{"formula": "TaNb2CN2", "sg": "C2/m", "xc": "PBEsol", "cell volume V (24 atoms) [Å³]": 258.7}
{"formula": "ordered Mg0.25Zn0.75O", "sg": "R3m", "xc": "r2SCAN", "cell volume V (hexagonal axes, 24 atoms) [Å³]": 283.3}
{"formula": "Ruddlesden-Popper Sr2TiO4", "sg": "I4/mmm", "xc": "r2SCANh", "cell volume V (14 atoms) [Å³]": 189.0}
{"formula": "ZrTa2W2Cr", "sg": "C2/m", "xc": "r2SCAN", "cell volume V (Z = 2) [Å³]": 206.7}
{"formula": "CaTa2O6", "sg": "R3", "xc": "r2SCANh", "cell volume V (hexagonal axes, 27 atoms) [Å³]": 352.4, "volume per atom [Å³]": 13.05}
{"formula": "NaMgCd6", "sg": "P-6m2", "xc": "r2SCAN", "cell volume V [Å³]": 172.2, "number of atoms in the cell": 8, "volume per atom [Å³]": 21.53}
{"formula": "NdAuSb2", "sg": "P4/nmm", "xc": "r2SCAN+rVV10", "cell volume V [Å³]": 200.5, "number of formula units Z": 2, "volume per atom [Å³]": 25.06}
{"formula": "MnCu2Al3", "sg": "Cmmm", "xc": "HISS", "remark": "doubtful: it relaxed to a cell whose proportions differ from the given one's by over 8%", "cell volume V (Z = 2) [Å³]": 169.1}
{"formula": "Mg2SiO4", "sg": "Fd-3m", "xc": "PBEsol+D3(BJ)", "cell volume V [Å³]": 517.4, "number of formula units Z": 8}
{"formula": "PdAu2Ga6", "sg": "P-3m1", "xc": "r2SCAN", "cell volume V (9 atoms) [Å³]": 165.6}
{"formula": "CaEr2Se4", "sg": "P2/m", "xc": "r2SCAN+rVV10", "cell volume V (Z = 1) [Å³]": 191.5, "volume per atom [Å³]": 27.35}
{"formula": "CsGa3Ge3Te2", "sg": "Amm2", "xc": "r2SCAN", "cell volume V (18 atoms) [Å³]": 523.8}
{"formula": "TiSi3O8", "sg": "C2/m", "xc": "vdW-DF-C09", "cell volume V [Å³]": 205.3, "number of formula units Z": 2}
{"formula": "delafossite CuInO2", "sg": "R-3m", "xc": "MACE-MPA-0 (machine-learned potential)", "cell volume V (hexagonal axes) [Å³]": 172.8, "number of atoms in the cell": 12, "volume per atom [Å³]": 14.40}
{"formula": "filled skutterudite BaIr4As12", "xc": "r2SCAN", "cell volume V [Å³]": 646.0, "number of atoms in the cell": 34}
{"formula": "Li2CdGeS4", "sg": "Pmn21", "xc": "B3LYP", "cell volume V [Å³]": 354.7, "number of atoms in the cell": 16}
{"formula": "CuAu-ordered GaP0.5As0.5", "xc": "LDA", "cell volume V (4 atoms) [Å³]": 83.67, "volume per atom [Å³]": 20.92}
{"formula": "PtIn4Ga", "sg": "P4/mmm", "xc": "PBEsol", "cell volume V (6 atoms) [Å³]": 136.6}
{"formula": "C6H12PN3S", "sg": "R3m", "xc": "r2SCAN+rVV10", "cell volume V (hexagonal axes) [Å³]": 600.3, "number of atoms in the cell": 69}
{"formula": "Al2Ni", "sg": "P-3m1", "xc": "MACE-MPA-0 (machine-learned potential)", "cell volume V [Å³]": 41.47, "number of formula units Z": 1, "volume per atom [Å³]": 13.82}
{"formula": "Li5NBr2", "sg": "Immm", "xc": "r2SCAN+rVV10", "cell volume V [Å³]": 270.1, "number of atoms in the cell": 16}
{"formula": "Th3Sn", "sg": "Pm-3m", "xc": "r2SCAN", "cell volume V (Z = 1) [Å³]": 120.6}
{"formula": "CsMnTe2", "sg": "I-4m2", "xc": "r2SCAN", "cell volume V [Å³]": 303.9, "number of formula units Z": 2}
{"formula": "Fe", "sg": "Fm-3m", "xc": "PET-MAD-S 1.6 (machine-learned potential)", "cell volume V [Å³]": 39.26, "number of atoms in the cell": 4, "volume per atom [Å³]": 9.816}
{"formula": "Zr2MoRu3Si3", "sg": "Amm2", "xc": "r2SCAN", "cell volume V (18 atoms) [Å³]": 273.6, "volume per atom [Å³]": 15.20}
{"formula": "TiS2", "sg": "P-3m1", "xc": "PBE+D3(BJ)", "cell volume V (Z = 1) [Å³]": 53.78, "volume per atom [Å³]": 17.93}
{"formula": "SrCaCu4O6", "sg": "Pmm2", "xc": "MACE-MPA-0 (machine-learned potential)", "cell volume V [Å³]": 158.7, "number of formula units Z": 1, "volume per atom [Å³]": 13.23}
{"formula": "CsCl-type TiCo", "xc": "r2SCAN", "cell volume V [Å³]": 26.68, "number of formula units Z": 1}
{"formula": "Cu2NiO2", "sg": "R-3m", "xc": "PBEsol", "cell volume V (hexagonal axes, Z = 3) [Å³]": 143.5}
{"formula": "K2BaCeO4", "sg": "P2/m", "xc": "r2SCAN", "cell volume V (8 atoms) [Å³]": 150.6}
{"formula": "MgH2MoO5", "sg": "P-1", "xc": "PET-OMAD-S (machine-learned potential)", "cell volume V [Å³]": 211.5, "number of formula units Z": 2}
{"formula": "Rh2TiGa", "sg": "I4/mmm", "xc": "r2SCAN", "cell volume V [Å³]": 112.2, "number of formula units Z": 2}